| Formula | Symmetry | Case | Theory | Remark | Result | expt. |
|---|---|---|---|---|---|---|
| Sr2PtCu3Sn4 | P-4m2 | - | DFT-r2SCAN | - | field gradient Vzz (Sr) -0.86 ×10²¹ V/m²; field gradient's asymmetry (Sr) 0.58; quadrupole coupling size (Sr) 6.35 MHz; highest NQR line (Sr) 1.03 MHz | - |
| orthorhombic AgBi2RuO8 | Cmmm | - | DFT-r2SCAN | - | sizes of spin moments (with spin-orbit coupling, Ru) 1.26 μB | - |
| Nd3S2Cl5 | P21/c | - | r2SCAN+rVV10 | - | electron density of states mass 3.7 m_e; effective density of conduction states at 300 K 1.8e+20 per cm³; distance to the next conduction band 0.00 eV; hole mass 7.7 m_e; hole density of states mass 9.1 m_e; effective density of valence states at 300 K 6.9e+20 per cm³ | - |
| monoclinic LaV3O9 | P2_1/m | - | Boltzmann equation in r2SCAN | - | share of the lattice thermal conductivity that is tunnelling between modes at 300 K by the Boltzmann equation in r2SCAN 19.00 %; ratio of the best direction's lattice thermal conductivity to the worst's at 300 K by the Boltzmann equation in r2SCAN 1.92; lattice thermal conductivity in its worst direction at 300 K by the Boltzmann equation in r2SCAN 1.45 W/(m K); mean width of the phonons, as a share of their frequency, at 300 K by the Boltzmann equation in r2SCAN 3.00 %; mean lattice thermal conductivity in r2SCAN at 300 K 2.1 W/(m K) | - |
| monoclinic Ba3(PO4)2 (barium phosphate) | P2_1/c | - | DFT-r2SCAN | - | shear modulus 11.8 GPa; Young's modulus 31.2 GPa; Poisson ratio 0.32; density 3.82 g/cm³; hydrostatic bulk modulus 21.2 GPa; universal anisotropy index 5.6 | Ba3(PO4)2 (R-3m): density = 5.25 g/cm³ |
| monoclinic Ag2Zn3F8 | C2/m | native Zn interstitial, at the chemical potential limit most favorable to the defect | r2SCAN with HSE06 band edges | further charges may be stable | formation energy with Fermi level at valence band top (charge 0) 3.79 eV | - |
| tetragonal Ca2CuNiN2 | P4_2/mnm | - | DFT-PBEsol | - | density 4.37 g/cm³; energy above competing phases 33 meV/atom; states at Fermi level 0.34 per eV per atom | - |
| orthorhombic BaCl2·H2O | Pnma | Cl vacancy, Wyckoff site 4c, atomic coordinates 0.4, 0.25, 0.38 | r2SCAN with HSE06 band edges | - | unpaired electrons (charge +1) 0.00; unpaired electrons (charge 0) 1; unpaired electrons (charge -1) 0.00 | - |
| delafossite CuInO2 | R-3m | -1.5% uniaxial strain along [11-20] | HISS | - | lowest optical phonon at the zone centre (negative if imaginary) 128.3 cm⁻¹ | - |
| YPd2Sn2 | P4/nmm | - | DFT-r2SCAN | - | theoretical band gap 0.00 eV | - |
| K3NaNp2S6 | C2/m | - | r2SCAN+rVV10 | - | energy above hull 0.0 meV/atom; cohesive energy 4.45 eV/atom; density 4.28 g/cm³; formation energy with spin-orbit coupling -1.744 eV/atom | - |
| orthorhombic Cs2KCoF6(101) | Immm | a half-occupied layer of K termination above Cs, from the bulk band edges | r2SCAN+U | - | surface ionization energy 5.40 eV | - |